DFT results

[GGA-PBEsol] trigonal In₄GaB₃N₈ (No. 156): unit cell volume (Z = 1) = 179.6 Å³, volume per atom = 11.22 Å³
[r²SCAN] Pd8InTe2 (C2/m): unit cell volume (22 atoms) = 377.3 Å³, volume per atom = 17.15 Å³
[r²SCAN] triclinic Li₃Sr₃MgGa₅Al₈N₁₆ (No. 1): unit cell volume (Z = 1) = 427.3 Å³
[r²SCAN] ZrFe4Sn (F-43m): unit cell volume = 359.5 Å³, number of atoms in the cell = 24
[PET-MAD-S 1.6+D3(BJ) (machine-learned potential)] hexagonal lithium calcium phosphide LiCaP (No. 189): unit cell volume = 171.0 Å³, number of formula units Z = 3
[GGA-PBEsol] cubic AgZn intermetallic (No. 227): unit cell volume = 246.1 Å³, number of atoms in the cell = 16
[GGA-PBEsol] tetragonal indium monobismuthide (No. 129): unit cell volume (Z = 2) = 116.8 Å³
[PET-OMAD-S (machine-learned potential)] monoclinic Ta₃AgAu intermetallic (No. 8): unit cell volume (30 atoms) = 515.1 Å³
[vdW-DF-C09] Pb4SSe2Te (R3m): unit cell volume (hexagonal axes) = 709.3 Å³, number of formula units Z = 3
[r²SCAN] tetragonal magnesium zinc oxide MgZnO₂ (No. 129): unit cell volume = 76.14 Å³, number of formula units Z = 2
[MACE-MPA-0 (machine-learned potential)] hexagonal lanthanum bismuth aluminum oxide La₂BiAlO₆ (No. 187): unit cell volume = 160.4 Å³, number of atoms in the cell = 10
[PET-OMAD-S (machine-learned potential)] rock-salt PbTe (Fm-3m): unit cell volume = 267.2 Å³, number of atoms in the cell = 8
[MACE-MPA-0 (machine-learned potential)] tetragonal calcium gold aluminum silicide CaAuAlSi₂ (No. 119) (remark: doubtful: it relaxed to a cell whose proportions differ from the given one's by over 8%): unit cell volume = 183.2 Å³, number of formula units Z = 2
[GGA-PBEsol] matlockite-type BaFCl: unit cell volume = 136.6 Å³, number of formula units Z = 2, volume per atom = 22.76 Å³
[GGA-PBEsol] AgCu2Sn4 (R-3m): unit cell volume (hexagonal axes, 21 atoms) = 438.4 Å³
[GGA-PBEsol] orthorhombic MgHgHF₃ (No. 63): unit cell volume = 318.6 Å³, number of formula units Z = 4
[r2SCAN+U] monoclinic Cs₂CrH₄F₁₀ (No. 14): unit cell volume (34 atoms) = 497.1 Å³
[HSE] monoclinic CaMg₅InGa intermetallic (No. 15) (remark: doubtful: the k-mesh, or the interpolation on it, may be too coarse): unit cell volume (32 atoms) = 765.7 Å³
[r²SCAN] monoclinic lithium iron vanadium selenide LiFeVSe₃ (No. 11): unit cell volume = 231.6 Å³, number of atoms in the cell = 12, volume per atom = 19.30 Å³
[PET-MAD-S 1.6 (machine-learned potential)] tetragonal TiPtAuAg intermetallic (No. 119): unit cell volume (Z = 2) = 129.1 Å³
[HSE] rhombohedral tungsten molybdenum oxide WMoO₆ (No. 160): unit cell volume (hexagonal axes) = 335.7 Å³, number of formula units Z = 3
[r2SCAN+D4] monoclinic zirconium triselenide (No. 11): unit cell volume = 194.8 Å³, number of atoms in the cell = 8
[r²SCAN] rhombohedral yttrium gallium oxide YGaO₃ (No. 161): unit cell volume (hexagonal axes) = 337.8 Å³, number of formula units Z = 6, volume per atom = 11.26 Å³
[r2SCAN+rVV10] Zr3C2Bi2 (R-3m): unit cell volume (hexagonal axes) = 415.4 Å³, number of formula units Z = 3